Calculated properties

formula & symmetry & functional & result \\
\hline
La$_3$Ni$_2$Si$_3$ & Cmcm & DFT (r2SCAN) & volume of the unit cell 676.8 Å³; number of atoms in the cell 32 \\
SrO2 & Pa-3 & DFT-PBEsol & volume of the unit cell 188.2 Å³; number of formula units Z 4 \\
LaCd3 & Fm-3m & DFT-PBEsol & volume of the unit cell 384.7 Å³; number of atoms in the cell 16 \\
CdNi$_2$O$_4$ & I4$_1$/amd & r²SCAN+U & volume of the unit cell 307.4 Å³; number of formula units Z 4; volume per atom 10.98 Å³ \\
Cs16Cu15AuSe16 & C2/m & HSEsol & volume of the unit cell (96 atoms) 3128 Å³ \\
FeZrF6 & P-1 & r²SCAN+U & volume of the unit cell (8 atoms) 124.2 Å³ \\
orthorhombic LaInO3 & Pnma & SevenNet-l3i5 (machine-learned potential) & volume of the unit cell 289.4 Å³; number of formula units Z 4 \\
Li9NTe3 & Pm-3m & AM05 & volume of the unit cell (Z = 1) 223.7 Å³; volume per atom 17.20 Å³ \\
BaSr7Ti4Tc4O24 & P4/mmm & DFT (r2SCAN) & volume of the unit cell (40 atoms) 490.4 Å³; volume per atom 12.26 Å³ \\
ordered Cd$_{0.5}$Zn$_{0.5}$S & P-4m2 & PET-MAD-S 1.6 (machine-learned potential) & volume of the unit cell (4 atoms) 89.18 Å³ \\
Pd$_2$Pt & Cmcm & DFT (r2SCAN) & volume of the unit cell (Z = 4) 180.0 Å³ \\
CaSb$_2$Zn$_2$ & P-3m1 & r²SCAN+rVV10 & volume of the unit cell 125.5 Å³; number of atoms in the cell 5 \\
tetragonal Mn2B & I4/mcm & DFT-PBEsol & volume of the unit cell (12 atoms) 102.4 Å³ \\
S$_3$Se$_5$Sn$_3$Ti & Pm & PET-OMat-S+D3(BJ) (machine-learned potential) & volume of the unit cell 282.3 Å³; number of formula units Z 1 \\
CGe$_3$Sn$_4$ & P-43m & SevenNet-l3i5 (machine-learned potential) & volume of the unit cell 205.4 Å³; number of atoms in the cell 8 \\
tetragonal TlSe & I4/mcm & DFT-PBE & volume of the unit cell 487.2 Å³; number of formula units Z 8 \\